DFT (r2SCAN) gives Ti₄CAs₂P (P3̄m1, #164) a modulus of elasticity in shear of 101 GPa, a Young's modulus (Y) of 251 GPa, a Poisson ratio (ν) of 0.23, a density of 5.42 g/cm3, a bulk modulus of 157 GPa and a universal anisotropy index A^U of 0.58. HSE06 + spin-orbit coupling predicts that conduction electrons in AlScO₃ (R3̄, #148) has a thermoelectric power (TEP) at 600 K with doping of 1e+18 per cubic centimetre of -829 uV/K, a thermoelectric power (TEP) at 600 K with doping of 1e+19 per cubic centimetre of -631 uV/K, a thermoelectric power (TEP) at 600 K with doping of 1e+20 per cubic centimetre of -432 uV/K and a thermoelectric power (TEP) at 600 K with doping of 1e+21 per cubic centimetre of -236 uV/K. DFT (r2SCAN) gives Li2MgSbS4 (Imma) an antimony 5s occupation number per atom of 1.7, a centre of gravity of the occupied Sb 5s states with respect to the Fermi energy of -9.31 eV, an antimony 5p occupation number per atom of 2.3, a sulfur 3p occupation number per atom of 5.0 and a centre of gravity of the occupied S 3p states with respect to the Fermi energy of -2.87 eV. DFT (r2SCAN) predicts that NiRh2Sn4 (R-3m) has a plasma frequency ωp of 5.32 eV, a square root of the mean-square Fermi velocity of 7.12 ×10⁵ m/s, a figure of merit ρ0λ of 13.3 ×10⁻¹⁶ Ω m², a minimum plasma frequency of 3.29 eV, a largest intraband plasma frequency of 6.08 eV and a best-axis ρλ of 10.2 ×10⁻¹⁶ Ω m². r2SCAN+rVV10 shifted to the HSE06 gap gives Na3TlPa2Se6 (C2/m) a refractive index in the long-wavelength limit of 2.39, a high-frequency dielectric constant ε∞ of 5.71, a RI at 589 nm of 2.61, a long-wavelength Δn of 0.226, an optical birefringence at 589 nm of 0.441 and a direct absorption edge (α = 1 μm⁻¹) of 2.03 eV. hybrid DFT (HSE06) predicts that electrons trapped by the film itself in glassy SiN₁.₃₃₃ (remark: this method missed its lab check in oxides; a learned potential made the glass) has a site-to-site standard deviation of the vertical transition level (-1 → 0) relative to the valence band maximum of 0.46 eV and a site-to-site standard deviation of the vertical transition level (-2 → -1) relative to the valence band maximum of 0.49 eV. When In2Te3 (F-43m) is measured, the smallest direct gap is 1.14 eV (298 K). revPBE+D3 gives In2Te3 (Imm2) a computed minimum direct band gap of 0.26 eV. r2SCAN+rVV10 gives rhombohedral Bi₂Te₃ a mean αL (1000 K) of 13.5 ×10⁻⁶ K⁻¹. DFT (r2SCAN) predicts that Bi2RuO6 (C2/m) has an electron density-of-states effective mass of 5.2 m_0, an effective density of states in the conduction band at 300 K of 3e+20 per cm³, an energy of the next same-spin conduction band above the lowest conduction band of 0.02 eV, a hole effective mass of 1.3 m_0, a DOS effective mass m*_DOS (holes) of 2.9 m_0 and an effective density of states at the valence band edge at 300 K of 1.2e+20 per cm³. r2SCAN+D3(BJ)+SOC gives TaSn₃C (Pm3̄m, #221) a density of states N(E) averaged over approximately EF ± 0.2 eV of 0.683 states/eV per atom. r2SCAN+rVV10 gives ZnHg₂Cl₆ (C2/c, #15) a mean Bader basin volume V_Bader of Hg of 21.4 Å3, a mean Bader basin volume V_Bader of Zn of 12.4 Å3 and a mean Bader basin volume V_Bader of Cl of 30.0 Å3. DFT (r2SCAN) gives VP on c-BN(001) an interface energy per unit area of 4.16 J m-2. DFT-PBEsol predicts that Hg₂SSe (I4₁/amd, #141) (at 2 gigapascals) has a lowest Γ-point phonon frequency excluding acoustic modes (imaginary reported as negative) of 41.20 1/cm. DFT (r2SCAN) gives Ir₇Sc (Fm3̄m, #225) a Re(ε) at 633 nm of -16 and an imaginary dielectric function ε2(633 nm) of 31. r2SCAN+rVV10 gives GeTaF7 (P21) a DOS effective mass m*_DOS (holes) of 9.2 m_0, an effective density of states at the valence band edge at 300 K of 7e+20 per cm³ and an E(VB) − E(VB−1) of 0.00 eV. r2SCAN with HSE06 band edges gives an Er substitutional on Cd (Er_Cd) in CdCu₂GeTe₂S₂ (C2, #5) (remark: further charges may be stable) a ZPL energy for hole capture by the -1 charge state of 0.86 eV, a relaxation energy for hole capture in charge state -1 of 0.21 eV, an average phonon energy for hole capture in charge state -1 of 18 meV, a lower bound on the Huang–Rhys factor S for hole capture in charge state -1 of 11.9, a classical energy barrier for hole capture by multiphonon emission at charge -1 of 0.50 eV and an Eem (radiative h⁺ capture, initial charge -1) of 0.65 eV. r2SCAN+U gives V₂GaO₆ (Cm, #8) an electron band mass of 3.00 m_0. hybrid DFT (HSE06) predicts that Fe2OF3 (Amm2) has a computed VBM–CBM gap of 1.33 eV. DFT (r2SCAN) gives the Sc 2p core level of ScAuGe (P63mc) (reference: scandium, in space group 194) a XPS binding energy referenced to EF of 399.50 eV, a chemical shift of the core level of 1.20 eV, an initial-state contribution to the core-level shift of 1.31 eV and a screening contribution to the core-level shift of -0.11 eV. hybrid DFT (HSE06) gives VMg₂Br₆ (P3̄1m, #162) a computed minimum direct band gap of 4.43 eV. r2SCAN with HSE06 band edges gives Al on Zr's site in La2Zr2O7 (C2/m) (remark: further charges may be stable) a number of unpaired electrons in the +2 charge state of 1, a number of unpaired electrons in the +1 charge state of 0.00 and a number of unpaired electrons in the -1 charge state of 0.00. DFT (r2SCAN) gives Hf₄N₅ (I4/m, #87) an elastic tensor component C11 of 415 GPa, an elastic tensor component C12 of 67.2 GPa, an elastic tensor component C13 of 160 GPa, an elastic tensor component C33 of 476 GPa, an elastic tensor component C44 of 144 GPa and an elastic tensor component C66 of 163 GPa. DFT (r2SCAN) predicts that Ga₇Ni₃ (Im3̄m, #229) has a mean αL (100 K) of 9.0 ×10⁻⁶ K⁻¹, a mean αL (200 K) of 12.5 ×10⁻⁶ K⁻¹, a mean αL (300 K) of 13.5 ×10⁻⁶ K⁻¹, a mean αL (400 K) of 13.8 ×10⁻⁶ K⁻¹, a mean αL (500 K) of 14.0 ×10⁻⁶ K⁻¹ and a mean αL (700 K) of 14.1 ×10⁻⁶ K⁻¹. r2SCAN + spin-orbit coupling predicts that conduction electrons in Sn₄SeS₃ (Pm, #6) (remark: The undoped crystal's own electrons and holes change the coefficient by 10 μV/K or more up to 10¹⁸ per cm³ at 900 K, and the second set's often at heavier doping and lower temperature too. Those values hang on the gap, and on giving electrons and holes the same relaxation time. r2SCAN usually makes a gap too narrow. HSE06 gives these bands a gap of 0.99 eV) has a maximum PF/τ at 300 K of 14 ×10¹⁰ W/(m K² s), a maximum PF/τ at 600 K of 44 ×10¹⁰ W/(m K² s) and a maximum PF/τ at 900 K of 80 ×10¹⁰ W/(m K² s).